Simulation summary

Calculations on Au$_{2}$ZnIn in No. 59 with r²SCAN yield an energy above the ground-state hull of 35 meV/atom, an energy of cohesion of 2.90 eV/atom, an electronic density of states at the Fermi level N(E$_{F}$) of 0.32 per eV per atom, a bare electronic specific heat coefficient γ of 3.04 mJ/(mol K²), a density of 12.02 g/cm³ and a SOC-corrected formation energy of -0.232 eV/atom.
With r²SCAN, we obtain for K2LiPt2O6 in C2/m an energy above the ground-state hull of 6 meV/atom, an energy of cohesion of 4.08 eV/atom, an electronic density of states at the Fermi level N(E$_{F}$) of 0.48 per eV per atom, a bare electronic specific heat coefficient γ of 12.5 mJ/(mol K²), a density of 6.35 g/cm³ and a SOC-corrected formation energy of -1.227 eV/atom.
Calculations on NiIr$_{2}$Ga$_{3}$ in No. 123 with r²SCAN yield an energy above the ground-state hull of 37 meV/atom, an energy of cohesion of 4.97 eV/atom, an electronic density of states at the Fermi level N(E$_{F}$) of 0.31 per eV per atom, a bare electronic specific heat coefficient γ of 4.38 mJ/(mol K²), a density of 13.64 g/cm³ and a SOC-corrected formation energy of -0.384 eV/atom.
Calculations on ScHf2Co2 in P4/mbm with r²SCAN yield an energy above the ground-state hull of 161 meV/atom, an energy of cohesion of 5.41 eV/atom, an electronic density of states at the Fermi level N(E$_{F}$) of 0.93 per eV per atom, a bare electronic specific heat coefficient γ of 10.95 mJ/(mol K²), a density of 10.01 g/cm³ and a SOC-corrected formation energy of -0.178 eV/atom.
Calculations on Zr$_{12}$AlSn$_{3}$ in No. 123 with r²SCAN yield an energy above the ground-state hull of 32 meV/atom, an energy of cohesion of 5.47 eV/atom, an electronic density of states at the Fermi level N(E$_{F}$) of 0.85 per eV per atom, a bare electronic specific heat coefficient γ of 31.8 mJ/(mol K²), a density of 6.98 g/cm³ and a SOC-corrected formation energy of -0.371 eV/atom.
With r²SCAN, we obtain for PdIrO$_{4}$ in No. 109 an energy above the ground-state hull of 16 meV/atom, an energy of cohesion of 4.47 eV/atom, an electronic density of states at the Fermi level N(E$_{F}$) of 0.50 per eV per atom, a bare electronic specific heat coefficient γ of 7.02 mJ/(mol K²), a density of 9.34 g/cm³ and a SOC-corrected formation energy of -0.722 eV/atom.
With r²SCAN, we obtain for CaMg$_{2}$Cu$_{9}$ in No. 166 an energy above the ground-state hull of 0.0 meV/atom, an energy of cohesion of 3.50 eV/atom, an electronic density of states at the Fermi level N(E$_{F}$) of 0.30 per eV per atom, a bare electronic specific heat coefficient γ of 8.4 mJ/(mol K²) and a density of 6.37 g/cm³.
With r²SCAN, we obtain for HfMnZn$_{11}$ in No. 12 an energy above the ground-state hull of 31 meV/atom, an energy of cohesion of 2.09 eV/atom, an electronic density of states at the Fermi level N(E$_{F}$) of 0.24 per eV per atom, a bare electronic specific heat coefficient γ of 7.5 mJ/(mol K²), a density of 8.34 g/cm³ and a SOC-corrected formation energy of -0.105 eV/atom.